At the SevenNet-l3i5 (machine-learned potential) level, PbVO₂Se (space group P4/mmm, no. 123) shows a unit cell volume of 80.92 Å³ and a number of atoms in the cell of 5.
According to PET-MAD-S 1.6 (machine-learned potential), Pt3AuSn8 (space group R-3) has a unit cell volume (hexagonal axes) of 854.9 Å³, a number of atoms in the cell of 36 and a volume per atom of 23.75 Å³.
According to DFT-PBEsol, magnesium metavanadate (MgV₂O₆) (space group C2/m, no. 12) has a unit cell volume of 237.2 Å³ and a number of atoms in the cell of 18.
According to DFT-r2SCAN, La₂MgPt₂Zn₃ (space group Cm, no. 8) has a unit cell volume of 334.6 Å³ and a number of formula units Z of 2.